[r²SCAN] Mg2Pd2Au7 (Immm): E_hull = 76 meV/atom, cohesive energy = 3.55 eV atom⁻¹, D(EF) = 0.25 per eV per atom, bare electronic specific heat coefficient γ = 6.4 mJ/(mol K²), density = 14 g/cm^3, formation energy with SOC = -0.315 eV atom⁻¹
[r²SCAN] NbW (Cmmm): E_hull = 18 meV/atom, cohesive energy = 7.24 eV atom⁻¹, D(EF) = 0.60 per eV per atom, bare electronic specific heat coefficient γ = 2.84 mJ/(mol K²), density = 13.72 g/cm^3, formation energy with SOC = -0.033 eV atom⁻¹
[r²SCAN] Sr2Rh (Fm-3m): E_hull = 94 meV/atom, cohesive energy = 3.12 eV atom⁻¹, D(EF) = 1.11 per eV per atom, bare electronic specific heat coefficient γ = 7.86 mJ/(mol K²), density = 4.78 g/cm^3
[r²SCAN] La2AgAl7 (P4mm): E_hull = 0.0 meV/atom, cohesive energy = 4.02 eV atom⁻¹, D(EF) = 0.24 per eV per atom, bare electronic specific heat coefficient γ = 5.6 mJ/(mol K²), density = 4.51 g/cm^3
[r²SCAN] C-type Pr2O3: phonon entropy at 50 K = 9.0 J/(mol K), phonon entropy at 100 K = 32.0 J/(mol K), phonon entropy at 200 K = 80.0 J/(mol K), phonon entropy at 298 K = 119.0 J/(mol K), phonon entropy at 600 K = 198.0 J/(mol K), phonon entropy at 1000 K = 260.0 J/(mol K); vs observed: Pr2O3 (phase not stated): standard entropy = 158.6 J/(mol K) (298 K)
[PBEsol+DMFT] Ni3Co3Ga2 (Pmmm), +3.6% equibiaxial strain in (001): γel = 122.40 mJ/(mol K²)
[PBEsol+DMFT] TaMoIr2 (I-4m2): γel = 9.452 mJ/(mol K²)
[r²SCAN] Cu2AgIn (Fm-3m): E_hull = 69 meV/atom, cohesive energy = 3.23 eV atom⁻¹, D(EF) = 0.25 per eV per atom, bare electronic specific heat coefficient γ = 2.40 mJ/(mol K²), density = 9.50 g/cm^3